Computed values

- I41/amd Sn(110) on P21212 Pd7Se4(010), fit 3: r2SCAN+rVV10 work of separation 2.14 J m-2, shortest distance across the interface 2.57 Å, contact potential Vc -0.572 eV
- CuInS2(110)/GaAs(110) interface: r2SCAN+rVV10 work of separation 1.43 J m-2, shortest distance across the interface 2.35 Å, interfacial dipole 0.114 eV
- Fm-3m Al(111) on P6322 BaAl2O4(10-10), fit 2: r2SCAN+rVV10 (remark: this method failed a lab check: work of separation) work of separation 1.29 J m-2
- Co2FeAl(100)/Y3Ge5(001) interface: r2SCAN+rVV10 work of separation 4.67 J m-2, shortest distance across the interface 2.34 Å, contact potential Vc -0.17 eV
- Fm-3m ZrC(100) on Fm-3m Ni(100): r2SCAN+rVV10 work of separation 3.42 J m-2, shortest distance across the interface 2.33 Å, contact potential Vc -0.81 eV
- P2O5(100)/cubic SrZrO3(110) interface: r2SCAN+rVV10 work of separation 1.38 J m-2, shortest distance across the interface 1.50 Å, interfacial dipole 1.53 eV
- SrS(100)/InOF(101) interface, fit 2: r2SCAN+rVV10 work of separation 0.643 J m-2, shortest distance across the interface 2.39 Å, interfacial dipole -0.757 eV
- Im-3m Mo(111) on Fd-3m LiGa(111): r2SCAN+rVV10 work of separation 3.43 J m-2, shortest distance across the interface 2.62 Å, contact potential Vc 0.877 eV
- Pnma NdRhO3(001) on Amm2 BaTiO3(010): r2SCAN+rVV10 work of separation 3.09 J m-2, shortest distance across the interface 2.03 Å
- Si(100)/ZnIn2Se4(100) interface: r2SCAN+rVV10 work of separation 1.49 J m-2, shortest distance across the interface 2.29 Å, interfacial dipole -0.825 eV
- Ni(001) on top of BaWO4(001) (scheelite type): r2SCAN+rVV10 (remark: this method failed a lab check: a work of adhesion's change between two substrates) work of separation 0.99 J m-2, adhesion work (no more than twice the surface energy of the metal) 0.99 J m-2, equilibrium contact angle 131 deg
- Ti5Si4(001)/HgCdTe2(001) [zincblende (100)] interface: r2SCAN+rVV10 (remark: this method failed a lab check: work of separation) work of separation 1.61 J m-2
- W(110) on top of Ta-terminated Ta2N(10−11) (ε-Fe2N type): r2SCAN+rVV10 work of separation 5.07 J m-2, adhesion work (no more than twice the surface energy of the metal) 5.07 J m-2, equilibrium contact angle 72.8 deg, interfacial distance 1.92 Å
- Sn(100)/Zr5Te6(10-11) interface: r2SCAN+rVV10 work of separation 0.874 J m-2, shortest distance across the interface 2.95 Å, contact potential Vc -0.0323 eV
- LaCu2(0001)/TiC(100) interface: r2SCAN+rVV10 work of separation 2.36 J m-2, shortest distance across the interface 1.92 Å, contact potential Vc -0.296 eV
- Os(0001) on top of LaOCl(001) (matlockite type): r2SCAN+rVV10 (remark: this method failed a lab check: a work of adhesion's change between two substrates) work of separation 0.610 J m-2, adhesion work (no more than twice the surface energy of the metal) 0.614 J m-2, equilibrium contact angle 146 deg